crystal & space group & case & functional & remark & result \\
\hline
Al$_{8}$Mn$_{4}$Tm & No. 139 & - & r2SCAN & - & states at the Fermi level 0.28 per eV per atom \\
Nb$_{4}$TiSi$_{2}$Sb & No. 140 & - & r2SCAN & - & mean energy of a set of vacancies 2.36 eV \\
NbSnF$_{7}$ & No. 11 & hole transport & HSE06 + SOC & - & Seebeck coefficient at 600 K (doping 1e+18 per cm³) 795 μV/K; Seebeck coefficient at 600 K (doping 1e+19 per cm³) 597 μV/K; Seebeck coefficient at 600 K (doping 1e+20 per cm³) 398 μV/K; Seebeck coefficient at 600 K (doping 1e+21 per cm³) 197 μV/K \\
YCdIn & P63mc & - & r2SCAN & - & mean Bader charge (Y) 1.57 e; mean Bader charge (Cd) -0.72 e; mean Bader charge (In) -0.85 e \\
MnTe2O5 & Pbcn & - & r2SCAN+U & - & compliances at 0 K (S11) 17.3 1/TPa; compliances at 0 K (S22) 12.1 1/TPa; compliances at 0 K (S33) 21.4 1/TPa; compliances at 0 K (S12) -1.81 1/TPa; compliances at 0 K (S13) -10.6 1/TPa; compliances at 0 K (S23) -4.36 1/TPa \\
Bi$_{3}$Ba$_{5}$ & No. 193 & (0001) face, top layer half a layer of Ba, then Ba$_{3}$Bi$_{3}$ & r2SCAN+rVV10 & - & surface energy 0.50 J/m² \\
Zr5Pt & P4/mmm & - & r2SCAN & - & bulk modulus 108 GPa \\
Al5P2As3 & I-4m2 & - & GFN1-xTB (tight binding) & - & bulk modulus 69 GPa \\
MoLi$_{2}$SiN$_{4}$ & No. 82 & - & r2SCAN & - & computed least direct gap 2.40 eV \\
β-Mn-type Al$_{2}$Mo$_{3}$C & - & - & r2SCAN & - & formation energy -0.20 eV per atom \\
Sr2GeO4 & Pna21 & F on O's site, site 4a at 0.14 0.33 0.61 & r2SCAN with HSE06 band edges & - & transition level above valence band (+1/-1) 3.83 eV; transition level below conduction band (+1/-1) 1.64 eV \\
Cd$_{2}$OTe & No. 122 & - & r2SCAN & - & mean phonon frequency 170 cm-1; Debye temperature of the mean phonon frequency 325 K; widest phonon gap 168 cm-1; zero point energy 31.5 meV/atom; isochoric specific heat at 298 K 0.250 J/(g K) \\
BiRh$_{2}$Mg & No. 123 & - & r2SCAN & - & wavelength (dip in reflectance) 650 nm; reflectance (dip in reflectance) 52 % \\
PdSrTeO$_{6}$ & No. 149 & Sb$_{Pd}$ center & the study of a defect (r2SCAN, against HSE06's band edges, with one trapped carrier's self-interaction removed) & - & defect's formation energy in mid-gap, under the growth that favours it -0.72 eV \\
C$_{14}$H$_{16}$B$_{2}$FeO$_{4}$ & No. 12 & - & r2SCAN+rVV10 & - & electron mass (at 2° from the normal to the ab plane) 1.4 m_e; electron mass (at 2° from a) 8.0 m_e \\
Ca3CuIrO6 & C2/c & - & r2SCAN and HSE06 & - & strongest infrared line 521 cm-1; strongest infrared line's intensity 1200 km/mol; total infrared intensity 7455 km/mol; highest polar longitudinal frequency 672 cm-1 \\
ZnCoSb & No. 216 & - & r2SCAN & - & absorption of a small sphere in water (400 to 700 nm) 17 μm²/μm³; absorption of a small sphere in water (700 to 1350 nm) 7.9 μm²/μm³ \\
In$_{2}$AgNaTe$_{4}$ & No. 82 & neutral Ag$_{In}$ center (site 2 of 2), 32-atom cell, from the pure elements & TM & doubtful: it includes the strain energy of another functional's geometry & formation energy 2.12 eV \\
C$_{5}$H$_{4}$CuO$_{4}$ & No. 92 & - & r2SCAN+rVV10 & - & bulk over shear modulus 1.44; longitudinal sound speed 3.88 km/s; transverse sound speed 2.33 km/s; mean sound speed 2.58 km/s; Debye temperature 365 K; minimum lattice thermal conductivity 1.1 W/(m K) \\
CoPSe & No. 61 & Br$_{Se}$ center & r2SCAN with HSE06 band edges & further charges may be stable & transition level above valence band (+1/0) 1.43 eV; transition level below conduction band (+1/0) 0.04 eV \\
UO$_{2}$(O$_{2}$)·4H$_{2}$O & No. 15 & - & r2SCAN+rVV10 & - & electron mass (along c) 5.1 m_e \\
Im-3m Li(100) on P6/mmm YbSi2(11-21) & - & - & r2SCAN+rVV10 & - & work of separation 1.76 J/m²; shortest distance across 2.54 Å \\
Ni9Se8 & Fm-3m & - & r2SCAN & - & states at the Fermi level 0.69 per eV per atom \\
MoMg$_{3}$N$_{4}$ & No. 31 & - & r2SCAN & - & Debye mean of the sound speeds 4.49 km/s; highest sound speed in any direction 7.85 km/s; lowest sound speed in any direction 3.58 km/s; acoustic impedance of a polycrystal 27.5 MRayl; least lattice thermal conductivity at 300 K by Cahill's model 1.26 W/(m K) \\
Cu2GaAlTe4 & I-42m & - & r2SCAN + SOC & The undoped crystal's own electrons and holes change the coefficient by 10 μV/K or more up to 10¹⁸ per cm³ at 600 K and up to 10¹⁹ at 900 K, and the second set's often at heavier doping and lower temperature too. Those values, of which some even have their sign reversed, hang on the gap, and on giving electrons and holes the same relaxation time. r2SCAN usually makes a gap too narrow. HSE06 gives these bands a gap of 0.88 eV & undoped conductivity over relaxation time (a, 300 K) 0.00084 ×10¹⁸ per Ω m s; undoped conductivity over relaxation time (a, 600 K) 0.11 ×10¹⁸ per Ω m s; undoped conductivity over relaxation time (a, 900 K) 0.71 ×10¹⁸ per Ω m s; undoped conductivity over relaxation time (c, 300 K) 0.00066 ×10¹⁸ per Ω m s; undoped conductivity over relaxation time (c, 600 K) 0.082 ×10¹⁸ per Ω m s; undoped conductivity over relaxation time (c, 900 K) 0.53 ×10¹⁸ per Ω m s \\
V$_{3}$Na$_{5}$Cl$_{12}$ & No. 189 & - & r2SCAN+U & - & formation energy -1.83 eV per atom \\
Ti$_{4}$O$_{5}$ & No. 87 & - & G₀W₀@HSE06 & - & least direct gap within one spin by G0W0 from HSE06 1.62 eV; splitting of the conduction edge between the spins by G0W0 from HSE06 0.00 eV; band gap by G0W0 from HSE06 0.64 eV; splitting of the valence edge between the spins by G0W0 from HSE06 0.00 eV \\
orthorhombic Nb$_{2}$BaO$_{6}$ & No. 20 & - & r2SCAN & - & largest Pockels coefficient 12.3 pm/V; largest n3r 137 pm/V; largest n3r over the permittivity along the field 2.21 pm/V \\
AgPd2Te6 & C2/m & - & r2SCAN+rVV10 & - & states at the Fermi level 0.44 per eV per atom \\
BaSbP$_{2}$O$_{8}$ & No. 147 & - & HSE06 & - & computed least direct gap 1.42 eV; computed band gap with spin-orbit coupling 1.22 eV \\
Ta3NiB3 & Cmcm & - & r2SCAN & - & elastic constant (C11) 517 GPa; elastic constant (C12) 177 GPa; elastic constant (C13) 179 GPa; elastic constant (C22) 581 GPa; elastic constant (C23) 126 GPa; elastic constant (C33) 576 GPa \\
Al$_{2}$ScInSb$_{4}$ & No. 82 & - & r2SCAN & - & lowest optical phonon at the zone centre (negative if imaginary) 51.01 cm⁻¹ \\